Compound & Symmetry & Method & Result \\
\hline
C3GeSi2Sn2 & R3m & PBE & volume of the conventional unit cell (hexagonal axes) 382.4 Å³; number of formula units Z 3; volume per atom 15.93 Å³ \\
Ca2Cu2Te3 & P-3m1 & r2SCAN & unit cell volume (Z = 11) 2058 Å³ \\
A-type yttrium sesquioxide & - & CHGNet 0.3.0 (machine-learned potential) & unit cell volume 69.38 Å³; number of formula units Z 1 \\
Ni3PtSi4 & Cmmm & PBEsol & conventional cell volume 189.2 Å³; number of atoms in the cell 16 \\
magnesium dicarbide (MgC2) & P42/mnm & r2SCAN & cell volume V 76.45 Å³; number of formula units Z 2 \\
body-centered tetragonal zinc monoxide & - & LDA & unit cell volume 95.72 Å³; number of formula units Z 4 \\
C18H19N & C2 & r2SCAN+rVV10 & unit cell volume 1328 Å³; number of formula units Z 4 \\
BNi6Sn2 & P-62m & MACE-MPA-0 (machine-learned potential) & volume of the conventional unit cell 113.2 Å³; number of atoms in the cell 9 \\
La2Mn5B4 & Fmmm & PBEsol & unit cell volume 557.3 Å³; number of atoms in the cell 44 \\
Co4GaSe8 & F-43m & PET-OMat-S (machine-learned potential) & unit cell volume (52 atoms) 1049 Å³ \\
Ga3Ni2 & P-3m1 & r2SCAN & cell volume 136.3 Å³; number of formula units Z 2; volume per atom 13.63 Å³ \\
Ca3CdF8 & Pm-3m & r2SCAN & cell volume (Z = 1) 159.7 Å³ \\
Ca2NSbZn & P4/mmm & HSE12 & cell volume (Z = 1) 100.3 Å³ \\
TaZn5 & P-62m & r2SCAN & unit-cell volume (Z = 1) 87.55 Å³ \\
Cu2W4O11Te2 & Ccce & r2SCAN & volume of the conventional unit cell (76 atoms) 1216 Å³; volume per atom 16.00 Å³ \\
alpha-trimagnesium dibismuthide & - & vdW-DF-cx & volume of the conventional unit cell 139.4 Å³; number of atoms in the cell 5 \\
F4RbSc & P21/m & r2SCAN+rVV10 & cell volume V (24 atoms) 383.0 Å³ \\
Ag6Ca3In2Sr & Pm & PBEsol & unit cell volume 285.4 Å³; number of atoms in the cell 12; volume per atom 23.79 Å³ \\
body-centered cubic elemental lithium & - & r2SCAN+D3 & cell volume (2 atoms) 40.10 Å³ \\
AlGaMgS3Se & Cc & MACE-MPA-0 (machine-learned potential) & unit-cell volume 661.7 Å³; number of atoms in the cell 28 \\
NbTaZn6 & P4/mmm & PBEsol & unit cell volume 116.2 Å³; number of atoms in the cell 8 \\
LuSc3H4O4Se4 & Cm & PBEsol & cell volume V 459.1 Å³; number of formula units Z 2; volume per atom 14.35 Å³ \\
C2ScV & R-3m & PET-OMat-S (machine-learned potential) & volume of the conventional unit cell (hexagonal axes, 12 atoms) 126.6 Å³; volume per atom 10.55 Å³ \\
MgMn3As2 & P4/nmm & r2SCAN & unit cell volume (Z = 2) 199.1 Å³ \\